Simulation summary

monoclinic CoSn3(PO4)4 (space group Pm)
functional: r²SCAN+U
mh* (∥ b): 0.75 mₑ
m* of holes at 3° from the a-axis: 5.5 mₑ

orthorhombic Cs2VAs2 (space group Ibam)
functional: r²SCAN+rVV10
hole eff. mass (c direction): 0.088 mₑ

tetragonal GdYO2Cl2 (space group P4mm)
functional: DFT-r2SCAN
valence-band hole effective mass within the ab plane: 1.5 mₑ
hole eff. mass (c direction): 4.2 mₑ

monoclinic Na2Pu2O7 (space group C2/m)
functional: DFT-r2SCAN
hole eff. mass (c direction): 1.9 mₑ
mh* (∥ b): 3.9 mₑ

triclinic Sr4Hf3TiO12 (space group P-1)
functional: DFT-r2SCAN
hole effective mass along [110]: 2.3 mₑ
hole effective mass at 2° from [1−10]: 2.7 mₑ
effective mass of holes at 2° to the ab-plane normal: 5.6 mₑ

tetragonal RaLa2CoS5 (space group I4/mcm)
functional: DFT-r2SCAN
valence-band hole effective mass within the ab plane: 1.8 mₑ
hole eff. mass (c direction): 1.9 mₑ

RbRa2IO6 (space group R-3)
functional: DFT-r2SCAN
valence-band hole effective mass within the ab plane: 3.8 mₑ
hole eff. mass (c direction): 3.7 mₑ

triclinic RbGeNbS5 (space group P-1)
functional: r²SCAN+rVV10
m* of holes at 15° from the a-axis: 1.4 mₑ
hole effective mass at 25° from [1−10]: 2.1 mₑ
effective mass of holes at 12° to the ab-plane normal: 4.4 mₑ

orthorhombic MgHgTe2 (space group Pmn21)
functional: r²SCAN+rVV10
hole effective mass along a: 0.18 mₑ
hole eff. mass (c direction): 0.85 mₑ
mh* (∥ b): 21 mₑ

monoclinic Sm2DyErN4 (space group P2/m)
functional: DFT-r2SCAN
mh* (∥ b): 0.46 mₑ
m* of holes at 9° from the normal to (100): 0.49 mₑ
mh* (9° from c): 0.50 mₑ

NdMoBO6 (space group P21/c)
functional: DFT-r2SCAN
mh* (∥ b): 2.0 mₑ
m* of holes at 10° from the a-axis: 8.7 mₑ
effective mass of holes at 10° to the ab-plane normal: 23 mₑ

rhombohedral CaMn2ZrO6 (space group R3)
functional: r²SCAN+U
valence-band hole effective mass within the ab plane: 0.86 mₑ
hole eff. mass (c direction): 0.97 mₑ

triclinic C8H6ClN3O (space group P-1)
functional: r²SCAN+rVV10
effective mass of holes at 19° to the ab-plane normal: 3.3 mₑ
hole effective mass at 11° from the b axis: 7.3 mₑ
m* of holes at 17° from the normal to (100): 31 mₑ

trigonal KLaCdCl6 (space group P-31c)
functional: r²SCAN+rVV10
valence-band hole effective mass within the ab plane: 17 mₑ
hole eff. mass (c direction): 11 mₑ

orthorhombic Ba2SrCrN4 (space group Pmmn)
functional: DFT-r2SCAN
mh* (∥ b): 0.60 mₑ
hole eff. mass (c direction): 4.6 mₑ
hole effective mass along a: 6.7 mₑ

monoclinic Na3ScNp2Se6 (space group C2/m)
functional: r²SCAN+rVV10
mh* (∥ b): 0.57 mₑ
hole effective mass along a: 0.61 mₑ
effective hole mass along the ab-plane normal: 12 mₑ

tetragonal Sr4Bi2S (space group I4/mmm)
functional: r²SCAN+rVV10
valence-band hole effective mass within the ab plane: 1.1 mₑ
hole eff. mass (c direction): 0.18 mₑ

orthorhombic Ba2ZrH8 (space group Pnma)
functional: DFT-r2SCAN
mh* (∥ b): 1.3 mₑ
hole effective mass along a: 2.2 mₑ

monoclinic Mn5SnO12 (space group C2/m)
functional: r²SCAN+U+rVV10
hole effective mass at 14° from [101]: 3.8 mₑ
hole effective mass at 17° from [10−1]: 4.3 mₑ
mh* (∥ b): 6.2 mₑ

orthorhombic Ba2GeSe4 (space group Ama2)
functional: r²SCAN+rVV10
hole eff. mass (c direction): 1.2 mₑ
hole effective mass along a: 1.4 mₑ
mh* (∥ b): 1.8 mₑ

Na2TbWO4(PO4) (space group Ibca)
functional: DFT-r2SCAN
mh* (∥ b): 10 mₑ
hole effective mass along a: 11 mₑ
hole eff. mass (c direction): 17 mₑ

orthorhombic Gd3OsO7 (space group Amm2)
functional: DFT-r2SCAN
hole eff. mass (c direction): 1.4 mₑ
mh* (∥ b): 31 mₑ

tetragonal LaGdO2I2 (space group P4mm)
functional: r²SCAN+rVV10
valence-band hole effective mass within the ab plane: 0.71 mₑ
hole eff. mass (c direction): 2.0 mₑ

C14H10N4O3 (space group P-1)
functional: r²SCAN+rVV10
hole effective mass at 8° from the b axis: 2.2 mₑ
m* of holes at 14° from the normal to (100): 3.4 mₑ
effective hole mass along the ab-plane normal: 44 mₑ

tetragonal Cu2FeInS4 (space group I-42m)
functional: DFT-r2SCAN
valence-band hole effective mass within the ab plane: 2.1 mₑ
hole eff. mass (c direction): 1.1 mₑ

monoclinic Tl2ErYS4 (space group P2/m)
functional: r²SCAN+rVV10
effective hole mass along the ab-plane normal: 0.20 mₑ
hole effective mass along a: 0.62 mₑ
mh* (∥ b): 0.62 mₑ

triclinic C8H10O3 (space group P-1)
functional: r²SCAN+rVV10
m* of holes at 7° from the a-axis: 6.6 mₑ
hole effective mass at 9° from [01−1]: 16 mₑ
hole effective mass at 4° from [111]: 31 mₑ

triclinic C13H10ClNO (space group P-1)
functional: r²SCAN+rVV10
effective mass of holes at 9° to the ab-plane normal: 4.6 mₑ
m* of holes at 4° from the a-axis: 11 mₑ
hole effective mass at 8° from the b axis: 16 mₑ

tetragonal La2MoO6 (space group I-42m)
functional: DFT-r2SCAN
valence-band hole effective mass within the ab plane: 1.7 mₑ

monoclinic Ba2Cu2NpS5 (space group C2/m)
functional: DFT-r2SCAN
mh* (∥ b): 0.61 mₑ
m* of holes at 2° from the a-axis: 2.0 mₑ
effective mass of holes at 2° to the ab-plane normal: 5.8 mₑ

tetragonal Cs2RbCa2Cl7 (space group I4/mmm)
functional: r²SCAN+rVV10
valence-band hole effective mass within the ab plane: 4.5 mₑ
hole eff. mass (c direction): 22 mₑ

monoclinic CdZn2F6 (space group C2/m)
functional: DFT-r2SCAN
mh* (∥ b): 2.1 mₑ
hole effective mass at 12° from [101]: 2.9 mₑ
hole effective mass at 12° from [10−1]: 39 mₑ